{"formula": "LiScHfO4", "sg": "I-4m2", "xc": "PBEsol, harmonic", "edge ratio ν_high/ν_low of the lowest-frequency vibrational band gap calculated with PBEsol (1 if no gap opens)": 1, "zero-point vibrational energy calculated with PBEsol [meV/atom]": 66.0, "PBEsol vibrational entropy S_vib at 298 K [J/(mol K)]": 129.5, "constant-volume heat capacity at 298 K (PBEsol, harmonic approximation) [J/(mol K)]": 134.4}
{"formula": "Li2FeIO6", "sg": "R-3", "xc": "PBEsol, harmonic", "edge ratio ν_high/ν_low of the lowest-frequency vibrational band gap calculated with PBEsol (1 if no gap opens)": 1.08, "zero-point vibrational energy calculated with PBEsol [meV/atom]": 66.2, "PBEsol vibrational entropy S_vib at 298 K [J/(mol K)]": 180}
{"formula": "ZnThN2", "sg": "R-3m", "xc": "PBEsol, harmonic", "edge ratio ν_high/ν_low of the lowest-frequency vibrational band gap calculated with PBEsol (1 if no gap opens)": 1.12, "zero-point vibrational energy calculated with PBEsol [meV/atom]": 55.3, "PBEsol vibrational entropy S_vib at 298 K [J/(mol K)]": 105.2, "constant-volume heat capacity at 298 K (PBEsol, harmonic approximation) [J/(mol K)]": 81.2}
{"formula": "Tm2TeS2", "sg": "Immm", "xc": "PBEsol, harmonic", "edge ratio ν_high/ν_low of the lowest-frequency vibrational band gap calculated with PBEsol (1 if no gap opens)": 1.17, "zero-point vibrational energy calculated with PBEsol [meV/atom]": 28.9, "PBEsol vibrational entropy S_vib at 298 K [J/(mol K)]": 192.5}
{"formula": "Li2SiTeO6", "sg": "C2", "xc": "PBEsol, harmonic", "edge ratio ν_high/ν_low of the lowest-frequency vibrational band gap calculated with PBEsol (1 if no gap opens)": 1, "zero-point vibrational energy calculated with PBEsol [meV/atom]": 83.4, "PBEsol vibrational entropy S_vib at 298 K [J/(mol K)]": 135}
{"formula": "TaSiSb", "sg": "P4/nmm", "case": "element: Sb", "xc": "PBEsol, harmonic", "edge ratio ν_high/ν_low of the lowest-frequency vibrational band gap calculated with PBEsol (1 if no gap opens)": 1.03, "zero-point vibrational energy calculated with PBEsol [meV/atom]": 38.3, "PBEsol vibrational entropy S_vib at 298 K [J/(mol K)]": 86.7, "Sb-projected mean phonon frequency from PBEsol [cm-1]": 153, "antimony mean force constant ⟨F⟩ calculated with PBEsol [N/m]": 180, "1D u_rms (Sb, 0 K, PBEsol) [Å]": 0.0317}
{"formula": "SrY2BeO5", "sg": "I4/mcm", "xc": "PBEsol, harmonic", "edge ratio ν_high/ν_low of the lowest-frequency vibrational band gap calculated with PBEsol (1 if no gap opens)": 1.02, "zero-point vibrational energy calculated with PBEsol [meV/atom]": 65.5, "PBEsol vibrational entropy S_vib at 298 K [J/(mol K)]": 172.8}
{"formula": "KMgAlP2", "sg": "C2/m", "case": "element: K", "xc": "PBEsol, harmonic", "edge ratio ν_high/ν_low of the lowest-frequency vibrational band gap calculated with PBEsol (1 if no gap opens)": 1, "zero-point vibrational energy calculated with PBEsol [meV/atom]": 41.2, "PBEsol vibrational entropy S_vib at 298 K [J/(mol K)]": 146.5, "K-projected mean phonon frequency from PBEsol [cm-1]": 81, "potassium mean force constant ⟨F⟩ calculated with PBEsol [N/m]": 16, "1D u_rms (K, 0 K, PBEsol) [Å]": 0.0761}
{"formula": "LiRh2Sb", "sg": "Fm-3m", "case": "element: Sb", "xc": "PBEsol, harmonic", "edge ratio ν_high/ν_low of the lowest-frequency vibrational band gap calculated with PBEsol (1 if no gap opens)": 1.82, "zero-point vibrational energy calculated with PBEsol [meV/atom]": 40.2, "PBEsol vibrational entropy S_vib at 298 K [J/(mol K)]": 114.8, "constant-volume heat capacity at 298 K (PBEsol, harmonic approximation) [J/(mol K)]": 89.6, "Sb-projected mean phonon frequency from PBEsol [cm-1]": 164, "1D u_rms (Sb, 298 K, PBEsol) [Å]": 0.063}
{"formula": "BaAgCu3Se3", "sg": "Cmcm", "case": "element: Cu", "xc": "PBEsol, harmonic", "edge ratio ν_high/ν_low of the lowest-frequency vibrational band gap calculated with PBEsol (1 if no gap opens)": 1.34, "zero-point vibrational energy calculated with PBEsol [meV/atom]": 21.9, "PBEsol vibrational entropy S_vib at 298 K [J/(mol K)]": 346.4, "Cu-projected mean phonon frequency from PBEsol [cm-1]": 122, "copper mean force constant ⟨F⟩ calculated with PBEsol [N/m]": 73, "1D u_rms (Cu, 0 K, PBEsol) [Å]": 0.0554}
{"formula": "SrRhPb3", "sg": "I4mm", "case": "element: Sr", "xc": "PBEsol, harmonic", "edge ratio ν_high/ν_low of the lowest-frequency vibrational band gap calculated with PBEsol (1 if no gap opens)": 1.06, "zero-point vibrational energy calculated with PBEsol [meV/atom]": 16.6, "PBEsol vibrational entropy S_vib at 298 K [J/(mol K)]": 251.0, "constant-volume heat capacity at 298 K (PBEsol, harmonic approximation) [J/(mol K)]": 122.5, "Sr-projected mean phonon frequency from PBEsol [cm-1]": 74, "1D u_rms (Sr, 298 K, PBEsol) [Å]": 0.156}
{"formula": "LaPdH3", "sg": "Pm-3m", "xc": "PBEsol, harmonic", "edge ratio ν_high/ν_low of the lowest-frequency vibrational band gap calculated with PBEsol (1 if no gap opens)": 3.48, "zero-point vibrational energy calculated with PBEsol [meV/atom]": 93.1, "PBEsol vibrational entropy S_vib at 298 K [J/(mol K)]": 101.0, "constant-volume heat capacity at 298 K (PBEsol, harmonic approximation) [J/(mol K)]": 76.5}